Computed values

compound, method, remark, vibrational entropy (300 K) [k_B per atom], zero-point energy (ZPE) [meV per atom]
amorphous Hf oxynitride with 49% N, r2SCAN+rVV10, a learned potential made the glass, 2.51, 67.5
amorphous 75ZrO2·25Y2O3, r2SCAN+rVV10, a learned potential made the glass, 2.39, 64.6
a-As43S57, r2SCAN+rVV10, a learned potential made the glass, 4.13, 36.9
a-Al0.85Sc0.15O0.6N0.6, r2SCAN+rVV10, a learned potential made the glass, 1.58, 89.8
a-Ni68W5Si27, r²SCAN, a learned potential made the glass; some cells are partly ordered, 3.36, 41.5
amorphous Ge45Sb17Se28Te10, r2SCAN+rVV10, a learned potential made the glass, 4.99, 24.8
a-Sb25Te75, r2SCAN+rVV10, a learned potential made the glass, 6.19, 16.1
a-Ge40As26Se34, r2SCAN+rVV10, a learned potential made the glass, 4.59, 28.4
amorphous 91.3SiO2·8.7B2O3, r2SCAN+rVV10, a learned potential made the glass, 1.67, 109
amorphous 79.3ZnO·11.5In2O3·3.4Ga2O3·5.7SiO2, r2SCAN+rVV10, a learned potential made the glass, 2.74, 61.5
a-Ge20As30Se50, r2SCAN+rVV10, a learned potential made the glass, 4.79, 28.0
amorphous 45ZrO2·36HfO2·19MgO, r2SCAN+rVV10, a learned potential made the glass, 2.30, 68.2